Calculated properties

compound	space group	method	result
Cu2KSe2	#139	PBE	unit cell volume 221.2 Å³; number of formula units Z 2
BiGe2S5Sb	#8	r2SCAN	unit cell volume 448.6 Å³; number of formula units Z 2
Au3P2Pb2	#166	r2SCAN	unit cell volume (hexagonal axes) 499.6 Å³; number of atoms in the cell 21
BaRh2Sn	#166	HSE06	unit cell volume (hexagonal axes) 294.1 Å³; number of formula units Z 3
Cl6HgPdTl2	#12	PBEsol	unit cell volume (20 atoms) 556.7 Å³; volume per atom 27.83 Å³
Sc3B5N8	P3m1	PBE+D3(BJ)	unit cell volume 159.3 Å³; number of atoms in the cell 16
Ag2CdS2Se2Sn	#6	OFR2	unit cell volume (8 atoms) 205.7 Å³
rock-salt cesium chloride	#225	r2SCAN	unit cell volume (8 atoms) 343.7 Å³; volume per atom 42.96 Å³
Ni3Pd2	#12	PBE	unit cell volume (Z = 2) 128.0 Å³
GaTi	#62	LDA	unit cell volume 119.4 Å³; number of atoms in the cell 8
AgCu6In	#187	r2SCAN	unit cell volume (8 atoms) 107.4 Å³
beta-MgMoO4	C2/m	optB88-vdW	unit cell volume (48 atoms) 652.3 Å³
CaNi2Sn2	#129	r2SCAN	unit cell volume 196.9 Å³; number of formula units Z 2; volume per atom 19.69 Å³
In2S6Zn3	#156	r2SCAN	unit cell volume 237.5 Å³; number of atoms in the cell 11
SrCuO2	Cmcm	r2SCAN	unit cell volume (16 atoms) 228.0 Å³; volume per atom 14.25 Å³
AlBi2In4Sb3	#1	r2SCAN	unit cell volume (10 atoms) 351.8 Å³
Be3(PO4)2·2H2O	#15	r2SCAN	unit cell volume (76 atoms) 692.4 Å³; volume per atom 9.110 Å³
AlSbSeZn	#160	PBEsol	unit cell volume (hexagonal axes, Z = 3) 310.3 Å³; volume per atom 25.85 Å³
iridium oxide (IrO2)	#136	PBEsol	unit cell volume (6 atoms) 62.88 Å³
AuPSe3Tl	#12	PBE	unit cell volume (24 atoms) 679.4 Å³
Cl6CuNa2Sn	#146	PBEsol	unit cell volume (hexagonal axes, Z = 3) 702.4 Å³; volume per atom 23.41 Å³
Ga11Se30W	#1	r²SCAN+rVV10	unit cell volume 1076 Å³; number of formula units Z 1
As4Fe2IrNiTaTi3	#25	r2SCAN	unit cell volume 184.3 Å³; number of atoms in the cell 12
TiTe4	P4/mcc	r²SCAN+rVV10	unit cell volume (10 atoms) 292.6 Å³
HfRu2Sn	#123	r2SCAN	unit cell volume 65.72 Å³; number of atoms in the cell 4
KNi2S2	I4/mmm	r²SCAN+rVV10	unit cell volume 174.1 Å³; number of atoms in the cell 10
Al4Ge2La2Ni	#139	PBEsol	unit cell volume (Z = 2) 354.8 Å³
InNb5	#123	N12	unit cell volume (6 atoms) 109.5 Å³
beta-barium hexafluorozirconate	-	r2SCAN	unit cell volume (Z = 4) 479.7 Å³; volume per atom 14.99 Å³
PdTiS2	R3m	r²SCAN+rVV10	unit cell volume (hexagonal axes) 203.8 Å³; number of atoms in the cell 12; volume per atom 16.98 Å³
mercuric fluoride (HgF2)	#225	mBEEF	unit cell volume (12 atoms) 177.0 Å³; volume per atom 14.75 Å³
AlCu4GaO7	#194	r2SCAN	unit cell volume 278.5 Å³; number of atoms in the cell 26